Computed values

La2NCl3 in Ibam, no. 72, (110) surface, a half layer of Cl termination above Cl; r2SCAN; calculated surface band gap 3.63 eV
MgAgAs-type ErAuSn, (100) surface, a half layer of Au termination above ErSn; r2SCAN (remark: 4f levels left out); calculated surface band gap 0.00 eV
Rh2O3(II)-type Al2O3, (001) surface, a half layer of O termination above O and Al; r2SCAN; calculated surface band gap 4.19 eV
BaZnO2 in Cmcm, no. 63, (130) surface, Zn termination above Ba; r2SCAN; calculated surface band gap 2.40 eV
BaTiO3 in Amm2, (010) surface, ending in half a plane of O over BaTiO; r2SCAN; calculated surface band gap 2.55 eV
ZnSO4 in Cmcm, no. 63, (110) surface, O termination above S and 2 O; r2SCAN; calculated surface band gap 3.54 eV